compound & space group & case & theory & remark & result \\
\hline
monoclinic ZrO2 & P21/c & Sr on Zr's site next to Y on Zr's site & DFT-r2SCAN & the host may rearrange around Sr_Zr–Y_Zr(-1) & metastable transition level above valence band (-1/-2) 1.25 eV \\
β-Si$_{3}$N$_{4}$ & - & carbon–phosphorus complex (C$_{\mathrm{N}}$–P$_{\mathrm{Si}}$) & DFT-HSE06 & - & metastable transition level above valence band (0/-1) 5.41 eV; metastable transition level below conduction band (0/-1) 0.37 eV; metastable transition level above valence band (-1/-2) 4.21 eV; metastable transition level below conduction band (-1/-2) 1.56 eV \\
HfSiO4 & I41/amd & Si vacancy & PBE0 & v_Si(+2) can rearrange into a lower defect; the host may rearrange around v_Si(+2); v_Si can rearrange into a lower defect & metastable transition level above valence band (+2/+1) 0.91 eV \\
cubic Y2O3 & Ia-3 & Ca on Y's site next to a vacancy of Y & DFT-r2SCAN & - & metastable transition level above valence band (-2/-3) 1.33 eV \\
cubic GaAs & - & nitrogen–oxygen complex (N$_{\mathrm{As}}$–O$_{\mathrm{As}}$) & DFT-HSE06 & the host may rearrange around N_As–O_As(-1) & metastable transition level above valence band (0/-1) 0.86 eV; metastable transition level below conduction band (0/-1) 0.49 eV \\
alpha-quartz SiO$_{2}$ & - & nitrogen–sodium complex (N$_{\mathrm{O}}$–Na$_{\mathrm{i}}$) & DFT-r2SCAN & the host may rearrange around N_O–Na_i(-2); some electrons of N_O–Na_i(-2) may be the host's own & metastable transition level above valence band (-1/-2) 5.94 eV \\
zircon (ZrSiO$_{4}$) & - & substitutional nitrogen on the oxygen site (N$_{\mathrm{O}}$) & DFT-HSE06 & - & metastable transition level above valence band (+3/+2) 0.74 eV; metastable transition level below conduction band (+3/+2) 5.71 eV \\
hexagonal La$_{2}$O$_{3}$ & P-3m1, No. 164 & lanthanum vacancy defect (Vac$_{\mathrm{La}}$) & DFT-HSE06 & - & metastable transition level above valence band (-2/-3) 0.98 eV; metastable transition level below conduction band (-2/-3) 4.33 eV \\
monoclinic HfO$_{2}$ & - & sulfur–yttrium complex (S$_{\mathrm{O}}$–Y$_{\mathrm{Hf}}$) & DFT-r2SCAN & the host may rearrange around S_O–Y_Hf(+5); S_O–Y_Hf(+5) may not be converged; a level of S_O–Y_Hf may be missing & metastable transition level above valence band (+5/+4) 1.08 eV \\
theta-Al$_{2}$O$_{3}$ & - & gallium–silicon complex (Ga$_{\mathrm{Al}}$–Si$_{\mathrm{Al}}$) & DFT-HSE06 & - & metastable transition level above valence band (+1/0) 6.00 eV; metastable transition level below conduction band (+1/0) 0.57 eV; metastable transition level above valence band (0/-1) 5.57 eV; metastable transition level below conduction band (0/-1) 1.00 eV \\
beta-Ga$_{2}$O$_{3}$ & - & carbon–fluorine complex (C$_{\mathrm{O}}$–F$_{\mathrm{O}}$) & DFT-r2SCAN & - & metastable transition level above valence band (+2/+1) 0.81 eV; metastable transition level above valence band (+1/0) 2.13 eV; metastable transition level above valence band (0/-1) 2.35 eV \\